DFT results

Task: estimate the r²SCAN+rVV10 result for Hg2TeO4 in C2/c.
Answer: computed least direct gap with spin-orbit coupling 2.19 eV

Q: What does DFT (r2SCAN) give for LiTlBi2O6 in R3?
A: The computed least direct gap with spin-orbit coupling is 1.27 eV.

Q: What does DFT (r2SCAN) give for Na4Ag2SbP in Amm2?
A: The computed least direct gap with spin-orbit coupling is 0.94 eV.